DFT results

Calculations on the (-131) surface of Nd2Mn3Sb4S12 in P-1 (ending in S over NdSb) with DFT (r2SCAN) yield an outward relaxation of surface S atoms relative to the slab center of 0.07 Å. Calculations on the (01-15) face of CoAuS2 in R-3m, No. 166 (top layer half a layer of Au, then S) with DFT (r2SCAN) yield an outward relaxation of surface Au atoms relative to the slab center of -0.85 Å. Calculations on the (001) surface of TiRhSi in Pnma (ending in Rh over Si) with DFT (r2SCAN) yield an outward relaxation of surface Rh atoms relative to the slab center of -0.19 Å. Calculations on the (100) face of Mg5Zn2 in C2/c, No. 15 (top layer Mg, then MgZn) with DFT (r2SCAN) yield an outward relaxation of surface Mg atoms relative to the slab center of -0.06 Å. Calculations on the (110) face of half-Heusler CaAuBi (top layer half a layer of CaAuBi, then CaAuBi) with r2SCAN+rVV10 yield an outward relaxation of surface Ca atoms relative to the slab center of -0.53 Å, an outward relaxation of surface Au atoms relative to the slab center of 0.04 Å and an outward relaxation of surface Bi atoms relative to the slab center of 0.38 Å. With DFT (r2SCAN), we obtain for the (101) face of D022 niobium trialuminide in I4/mmm, No. 139 (top layer half a layer of Al, then Al and Nb) an outward relaxation of surface Al atoms relative to the slab center of -0.15 Å. Calculations on the (20-1) face of Ba2VO(PO4)2 in C2/c, No. 15 (top layer half a layer of Ba2O2, then OP, 2 O, VO, 2 O, OP, Ba2O2 and OP) with r2SCAN+U yield an outward relaxation of surface Ba atoms relative to the slab center of -0.30 Å and an outward relaxation of surface O atoms relative to the slab center of 0.02 Å. Calculations on the (001) face of RuSi (ruthenium monosilicide) in Immm, No. 71 (top layer Ru, then 2 Si) with DFT (r2SCAN) yield an outward relaxation of surface Ru atoms relative to the slab center of -0.22 Å.